{"compound": "Hf5ZrRu4", "space_group": "P4/mmm", "method": "DFT-r2SCAN", "ε″ (interband, 0.5 eV)": 61, "ε″ (interband, 0.75 eV)": 39, "ε″ (interband, 1 eV)": 36, "ε″ (interband, 1.25 eV)": 30, "ε″ (interband, 1.5 eV)": 27, "ε″ (interband, 2 eV)": 23}
{"compound": "C10H5ClO3", "space_group": "P-1, triclinic", "method": "r2SCAN+rVV10", "theoretical energy gap [eV]": 2.68}
{"compound": "Na3MoO3N", "space_group": "Pmn21", "system": "holes", "method": "r2SCAN+SOC", "remark": "The holes are so heavy that they may hop rather than move in bands, which the calculation assumes", "maximum S²σ/τ at 300 K [×10¹⁰ W/(m K² s)]": 14, "maximum S²σ/τ at 600 K [×10¹⁰ W/(m K² s)]": 16, "maximum S²σ/τ at 900 K [×10¹⁰ W/(m K² s)]": 15}
{"compound": "ordered AgAlSe0.5S1.5", "space_group": "C2, monoclinic", "method": "DFT-r2SCAN", "second-order elastic constant C11 [GPa]": 91.4, "second-order elastic constant C12 [GPa]": 56.9, "second-order elastic constant C13 [GPa]": 50.6, "second-order elastic constant C22 [GPa]": 84.5, "second-order elastic constant C23 [GPa]": 57.6, "second-order elastic constant C33 [GPa]": 94.2}
{"compound": "KBiTe2", "space_group": "R-3m, rhombohedral", "method": "r2SCAN+rVV10 shifted to the HSE06 gap", "static index of refraction (electronic only)": 3.33, "optical dielectric constant": 11.1, "index of refraction n for 589 nm light": 4.74, "Δn (long-wavelength limit)": 0.428, "birefringence Δn at 589 nm": 1.377, "direct optical absorption onset E_onset at 1 μm⁻¹ [eV]": 1.90}
{"compound": "Ti3SeCl7", "space_group": "P3, trigonal", "system": "for T = 600 K", "method": "r2SCAN+U+rVV10", "median speed of heat-carrying phonons along the highest-κ direction [km/s]": 1.9, "τ_median of heat carriers along the axis of largest κ [ps]": 4.9}
{"compound": "SrCu3O4", "space_group": "Cmmm, orthorhombic", "method": "r2SCAN+U", "ρ [g/cm3]": 5.34, "energy above the convex hull of competing phases [meV/atom]": 24}
{"compound": "Sr3Al3N5", "space_group": "P-1, triclinic", "method": "DFT-r2SCAN", "square root of the per-axis mean-square displacement (MSD) of Sr at 0 K [Å]": 0.041, "square root of the per-axis mean-square displacement (MSD) of Al at 0 K [Å]": 0.043, "square root of the per-axis mean-square displacement (MSD) of N at 0 K [Å]": 0.056}